1. HfCuAl<sub>2</sub> (P4/mmm): r2SCAN meta-GGA V/N 16 A^3/atom
2. Cr<sub>2</sub>Mn<sub>3</sub>Al (P4/mmm), at p = 20 GPa: DFT (PBEsol) density of electronic states g(E) within roughly 0.2 eV on either side of the Fermi level 0.653 states/eV per atom
3. NaCl-type gadolinium antimonide: r2SCAN+rVV10 C<sub>abs</sub>/V of a small sphere in water (400–700 nm) 13 μm²/μm³, C<sub>abs</sub>/V of a small sphere in water (700–1350 nm) 4.9 μm²/μm³
4. Pd<sub>8</sub>AuZn<sub>2</sub> (C2/m): r2SCAN meta-GGA average atomic basin volume of palladium from Bader analysis 15.5 Å3, average atomic basin volume of gold from Bader analysis 17.4 Å3, average atomic basin volume of zinc from Bader analysis 11.0 Å3